Mo4SbTe7 [C2/m, no. 12] by r²SCAN+rVV10 => unit cell volume 1203 Å³, number of atoms in the cell 48
NaS2Ti [P-3m1, no. 164] by r2SCAN => unit-cell volume (4 atoms) 72.42 Å³